First-principles data

formula  symmetry  theory  lattice parameter along the a axis [Å]  unit-cell edge length c [Å]  ρ [g/cm3]  ⟨dNN⟩ [Å]  minimum interatomic distance [Å]  experimental value
ZrTiAs  I4/mmm  r2SCAN meta-GGA  3.778  14.88  6.695  2.713  2.671  a = 3.793, c = 14.802 Å (La2Sb type)